r2SCAN meta-GGA run on Mg3WN3 in Cmcm finished: phonon band center = 375 cm⁻¹, Debye temperature from the mean phonon frequency = 720 K, widest phononic band gap = 0 cm⁻¹, ZPE = 69.8 meV atom⁻¹, constant-volume specific heat capacity at 298 K = 0.439 J/g·K
r²SCANh, of the electrons alone, at long wavelengths run on Pb2Ti3O8 in P21/m, monoclinic finished: double refraction = 0.142, refractive index = 2.209
HSE06 hybrid DFT run on SrCdB2O5 in C2/c, monoclinic finished: computed electronic band gap = 5.10 eV
r²SCAN+rVV10 run on Pb3Te4 in R-3m, rhombohedral, (11-23) slab finished: E_vac − E_F = 4.69 eV
HSE06 hybrid DFT run on yttrium cyanamide (Y2(CN2)3) in R-3c, rhombohedral finished: computed min. direct gap = 5.32 eV, computed fundamental gap including spin–orbit effects = 5.22 eV
r2SCAN meta-GGA run on CaNi6Zn6 in Immm finished: elastic tensor component C11 = 214 GPa, elastic tensor component C12 = 82.3 GPa, elastic tensor component C13 = 91.0 GPa, elastic tensor component C22 = 250 GPa, elastic tensor component C23 = 68.6 GPa, elastic tensor component C33 = 230 GPa
r²SCAN+rVV10 run on SrCaZnBi2 in Cmc21, orthorhombic finished: elastic shear modulus = 24.5 GPa, modulus of elasticity in tension = 60.5 GPa, Poisson's ratio = 0.23, D_calc = 6.59 g/cm³, B = 36.4 GPa, universal anisotropy factor A_U = 0.64
HSE03+SOC run on ordered Ta0.25Nb0.75As0.5P0.5 in Cm, monoclinic, -2.4% biaxial strain in the (001) plane finished: ΔE vs. the undeformed cell = 19.05 meV atom⁻¹, mean in-plane normal stress in the tension-positive convention = -8.194 GPa
r²SCAN+rVV10 with HSE06 band edges run on BaAu2O4(112)/HoAuSn(110) heterojunction (remark: 4f levels left out) finished: VBO (film − the substrate) = -2.18 eV, CBO (film − the substrate) = 0.786 eV
HSE06 hybrid DFT run on RbLiPaBr6 in P-31c, trigonal finished: computed min. direct gap = 3.38 eV
r2SCAN meta-GGA run on Ta4CoGe in P4/mcc, tetragonal finished: enthalpy of formation = -0.30 eV/atom
r2SCAN meta-GGA run on Sr4Ga(CN2)N3 in P21/c finished: electric field gradient (EFG) V_zz at gallium nuclei = 21.5 ×10²¹ V/m², asymmetry parameter η of the Ga EFG tensor = 0.13, Ga NQCC (absolute value) = 89.0 MHz, frequency of the uppermost Ga NQR line = 44.6 MHz, electric field gradient (EFG) V_zz at carbon nuclei = -3.88 ×10²¹ V/m², asymmetry parameter η of the C EFG tensor = 0.04
r2SCAN meta-GGA run on amorphous Ta51Si49 oxide (remark: a learned potential made the glass) finished: ε(0) = 8.648
r2SCAN meta-GGA run on orthorhombic silicon(IV) sulfide in Ibam, orthorhombic, Si 2p level, reference: silicon, in space group 227 finished: binding energy relative to the valence band maximum = 100.57 eV, XPS chemical shift = 1.78 eV, core-level shift excluding final-state screening = 0.78 eV, final-state contribution to the core-level shift = 0.99 eV
r2SCAN meta-GGA run on FePt2Zn in I4/mmm, tetragonal finished: reflectivity for light of wavelength 450 nm = 53 %, reflectivity for light of wavelength 550 nm = 56 %, reflectivity for light of wavelength 633 nm = 54 %, reflectivity for light of wavelength 650 nm = 54 %
DFT (PBEsol) run on Pt2Zn4GaSi in P-6, hexagonal finished: enthalpy of formation = -0.41 eV/atom
r2SCAN meta-GGA run on Ba3SrMg4F16 in Cm, at 300 K finished: phononic part of the thermal conductivity for heat flow along the crystallographic a axis = 1.1 W m⁻¹ K⁻¹, lattice thermal conductivity along the b axis = 1.4 W m⁻¹ K⁻¹, κ_L along c = 1.3 W m⁻¹ K⁻¹
r2SCAN meta-GGA run on K3NS2O6·H2O in P-1, triclinic, (01-1) slab, O-terminated, with 2 O beneath, from the bulk band edges finished: surface ionisation energy = 5.86 eV
r2SCAN meta-GGA run on Rb2MgFeH6 in P-3m1, at 300 K finished: κ_L along a in a single 100 nm grain = 1.9 W m⁻¹ K⁻¹, lattice thermal conductivity κ_L of an individual 100 nm crystallite along the b axis = 1.9 W m⁻¹ K⁻¹, phonon thermal conductivity in the c direction inside one 100 nm grain = 14 W m⁻¹ K⁻¹
r2SCAN meta-GGA run on LaPd2Zn9 in I41/amd finished: nearest-neighbour Pd–Zn distance = 2.59 Å, nearest-neighbour La–Zn distance = 3.31 Å
r²SCAN+U run on Na3Tl3CoF8 in R-3m, rhombohedral finished: m_e* in the ab plane = 0.28 m0, c-axis electron effective mass = 3.2 m0
r²SCAN+D3(BJ) run on CaMgAsCl in R-3m (remark: without LO-TO splitting) finished: highest Γ-point phonon frequency = 302 cm⁻¹
r²SCAN+U run on CuSe3O9 in Cc finished: nearest-neighbour Se–O distance = 1.60 Å, nearest-neighbour Cu–O distance = 1.92 Å
r2SCAN meta-GGA run on LaPdZn2Ga in Imm2, orthorhombic finished: avg. Bader charge (La) = 1.55 e, avg. Bader charge (Pd) = -0.87 e, avg. Bader charge (Zn) = -0.21 e, avg. Bader charge (Ga) = -0.26 e